| Compound | Space group | Method | Remark | Result |
|---|---|---|---|---|
| Tl(0001)/LiYF₄(112) interface | - | r2SCAN+rVV10 | this method failed a lab check: a work of adhesion's change between two substrates | interfacial work of separation 0.28 J m⁻²; work of adhesion (capped at twice the metal surface energy) 0.28 J m⁻²; contact angle 113 ° |
| tetragonal ThNiPH | P4/nmm, #129 | DFT-r2SCAN | - | ρ × λ (worst axis) 145 ×10⁻¹⁶ Ω m² |